Calculated properties

r2SCAN predicts that ordered Pd2PtAl0.5In0.5 (space group #139) has a conventional cell volume of 245.4 Å³ and a number of atoms in the cell of 16.
r2SCAN+rVV10 gives SnPbAt4 (space group #10) a unit-cell volume of 261.8 Å³, a number of formula units Z of 1 and a volume per atom of 43.63 Å³.
MACE-MPA-0+D3(BJ) (machine-learned potential) predicts that AsSe (space group P-3m1) has a cell volume V (Z = 6) of 270.9 Å³.
r2SCAN+D3(BJ) predicts that ordered PbCaI0.5Br3.5 (space group #8) has a unit cell volume (24 atoms) of 848.6 Å³.
PET-OMat-S (machine-learned potential) predicts that Ir2Nb3Zr3 (space group #25) has a unit-cell volume (8 atoms) of 148.6 Å³.
PBEsol gives BiPb (space group #123) a cell volume of 60.62 Å³ and a number of formula units Z of 1.
RPBE gives AlInZnO4 (space group #160) a unit cell volume (hexagonal axes, 21 atoms) of 251.7 Å³.
r2SCAN gives LaNiSb (space group I41md) a conventional cell volume (Z = 4) of 286.7 Å³.
SevenNet-l3i5+D3(BJ) (machine-learned potential) predicts that tetragonal PbBaO3 has a volume of the conventional unit cell (Z = 4) of 322.6 Å³.
r2SCAN+rVV10 gives Y10IrSb5 (space group Pmc21) a unit cell volume of 879.4 Å³, a number of atoms in the cell of 32 and a volume per atom of 27.48 Å³.
PBE+U predicts that InCuC2O6 (space group #148) has a cell volume V (hexagonal axes) of 334.1 Å³ and a number of formula units Z of 3.
optB88-vdW predicts that ZnSiN2 (space group R-3m) has a volume of the unit cell (hexagonal axes) of 106.9 Å³ and a number of atoms in the cell of 12.